Simulation summary

Formula, Symmetry, Case, Method, Remark, Net magnetic moment [μB per atom]
cubic intermetallic CrAl, No. 221, -, r2SCAN+SOC, not the ground state, 1.4
monoclinic Y4Se3S2, No. 12, -, r²SCAN, -, 0.0
tetragonal NbI2Cl5, No. 107, -, r2SCAN+rVV10, -, 0.0
FeCoNi2, Imm2, -, GGA-PBEsol, -, 1.3
orthorhombic GaAsSe3, No. 36, -, HSE06+D3, -, 0.0
intermetallic MnFe2PdNi2, -, "thin (110)-oriented layer, slab thickness of about 7 Å, indexed in the ordered cell, Mn atoms nearest the surface replaced with Pt", GGA-PBEsol, -, 1.5
monoclinic SrPuO4 (strontium plutonium oxide), No. 12, -, r2SCAN+U, -, 0.3
orthorhombic Cr2MnGaN (chromium manganese gallium nitride), No. 25, -, r²SCAN, -, 0.0
cubic intermetallic ScCoPdSn, No. 216, -, r²SCAN, -, 0.0
Ce4Ge5Si2, P2/m, -, r²SCAN, -, 0.0
tetragonal Rb2EuCuCl6 (rubidium europium copper chloride), No. 139, -, r2SCAN+rVV10, -, 0.6
tetragonal Sc4GeTe3, No. 139, -, r²SCAN, -, 0.0
tetragonal intermetallic CaMnPd6, No. 123, -, r²SCAN, -, 0.0
rhombohedral Cs6OTe, No. 166, -, r2SCAN+rVV10, the magnetic order is undecided, 0.1
LiNp2VO8, Cmmm, -, r²SCAN, -, 0.3
tetragonal HfCuSi (hafnium copper silicide), No. 139, -, r²SCAN, -, 0.0
rhombohedral intermetallic Fe6Co, No. 166, -, r²SCAN, -, 2.5
monoclinic Tl2CuCrSe4 (thallium copper chromium selenide), No. 15, -, r2SCAN+rVV10, -, 0.1
tetragonal intermetallic VZnGa2, No. 123, -, r²SCAN, -, 0.3
beta-Li3TiF6, -, -, r2SCAN+U, -, 0.1
tetragonal Er2SbO2, No. 139, -, LDA+U, -, 1.1
orthorhombic intermetallic CaMgNi10, No. 47, -, r²SCAN, -, 0.4
monoclinic LiMn2(PO4)2, No. 4, -, r2SCAN+U, -, 0.0
Y3BiO7, Cmcm, -, r²SCAN, -, 0.0
orthorhombic ZrMn6Ge6 (zirconium manganese germanide), No. 71, -, r²SCAN, -, 1.0
cubic intermetallic Mn4Zn9, No. 217, -, r²SCAN, -, 0.5
tetragonal Li2HgSiTe4, No. 121, -, r2SCAN+rVV10, -, 0.0
cubic intermetallic UAuCu4, No. 216, "+2.4% [001] uniaxial strain, lateral dimensions fixed", GGA-PBEsol, not the ground state; doubtful: a reported test of magnetic order or of stability may not show what is said of it, 0.2
rhombohedral ZnTiMoO6 (zinc titanium molybdenum oxide), No. 146, -, HSE, -, 0.0
tetragonal CrNbVO6 (chromium niobium vanadium oxide), No. 102, -, r2SCAN+U, -, 0.4
FeTaTe3, P21/m, -, DFT-LDA, -, 0.4
hexagonal MnNiAs (manganese nickel arsenide), No. 189, -, r²SCAN, -, 0.0